DFT results

We ran r²SCAN+rVV10 on Au2GeV2Se4 in P21/c, monoclinic and found that its E_coh per atom is 4.11 eV atom⁻¹, its crystal density is 8.39 g/cm3 and its heat of formation with spin-orbit effects included is -0.515 eV atom⁻¹.
We ran r2SCAN on TaNi2Pt in Cmcm and found that its magnitude of e²qQ/h at the Ni site is 14.7 MHz and its highest Ni NQR frequency is 8.01 MHz.
We ran r²SCAN+rVV10 on C26H18N4 in P-1, triclinic and found that its 2p orbital population per C atom (occupied states) is 2.7, its band center ε_2p − E_VBM of occupied C states is -5.01 eV, its 1s orbital population per H atom (occupied states) is 0.7, its band center ε_1s − E_VBM of occupied H states is -5.64 eV, its 2p orbital population per N atom (occupied states) is 3.4 and its band center ε_2p − E_VBM of occupied N states is -3.68 eV.
When a film of erbium monosilicide on α-Ga2O3 (0001) is calculated with r2SCAN, the interfacial energy is -5.84 J/m².
When Cs2SiS3 in C2/m, monoclinic (uniaxial strain ε = +1% along [100]) is calculated with EV93, the calculated band gap is 3.38 eV.
When antisite Ta on the Nd sublattice (Ta_Nd) in double perovskite Sr2NdTaO6 is calculated with r²SCAN with HSE06 band edges, the non-4f unpaired-electron count for net charge +2 is 0.00, the non-4f unpaired-electron count for net charge +1 is 1 and the non-4f unpaired-electron count for net charge -1 is 3.
We ran r²SCAN+rVV10 on Sc4SnBiTe2 in P2/m, monoclinic and found that its average QTAIM charge of Sc is 1.54 e, its average QTAIM charge of Sn is -1.79 e, its average QTAIM charge of Bi is -1.58 e and its average QTAIM charge of Te is -1.40 e.
When free holes in clinopyroxene NaScGe2O6 is calculated with HSE06+SOC, the thermoelectric power (TEP) at 600 K with doping of 1e+18 per cubic centimetre is 783 μV K⁻¹, the thermoelectric power (TEP) at 600 K with doping of 1e+19 per cubic centimetre is 585 μV K⁻¹, the thermoelectric power (TEP) at 600 K with doping of 1e+20 per cubic centimetre is 388 μV K⁻¹ and the thermoelectric power (TEP) at 600 K with doping of 1e+21 per cubic centimetre is 201 μV K⁻¹.